Computed values

CaZn$_{2}$P$_{2}$ (space group P$\bar{3}$m1) | HSEsol | cell volume 93.45 Å³ | number of atoms in the cell 5 | volume per atom 18.69 Å³
CaMgTl$_{2}$Al (space group I$\bar{4}$m2) | DFT-PBEsol | cell volume 251.3 Å³ | number of formula units Z 2
HfGa4 (space group P4/mmm) | DFT-PBE | cell volume 179.8 Å³ | number of formula units Z 2 | volume per atom 17.98 Å³
BaCo$_{2}$Ga$_{5}$ (space group Immm) | DFT-r2SCAN | cell volume 298.0 Å³ | number of atoms in the cell 16
Ni$_{3}$PtN (space group Pm$\bar{3}$m) | DFT-PBEsol | cell volume (5 atoms) 52.62 Å³
HfTiTa$_{2}$Si$_{4}$ (space group Pmmm) | DFT-HSE06 | cell volume 126.2 Å³ | number of formula units Z 1
Ba$_{2}$Pd$_{6}$GeAs (space group R$\bar{3}$m) | DFT-r2SCAN | cell volume (hexagonal axes, Z = 3) 653.0 Å³
YAgO$_{2}$ (space group P6$_{3}$/mmc) | MACE-MPA-0 (machine-learned potential) | cell volume 137.5 Å³ | number of atoms in the cell 8
RuAl2 (space group Fddd) | DFT-r2SCAN | cell volume (24 atoms) 329.9 Å³
Ti$_{3}$TaN (space group Pm) | DFT-r2SCAN | cell volume (5 atoms) 73.70 Å³
NaLiTe (space group P6$_{3}$/mmc) | DFT-PBE | cell volume (6 atoms) 151.0 Å³ | volume per atom 25.17 Å³
ZrIr$_{6}$Al (space group P4/mmm) | PET-MAD-S 1.6 (machine-learned potential) | cell volume 118.7 Å³ | number of atoms in the cell 8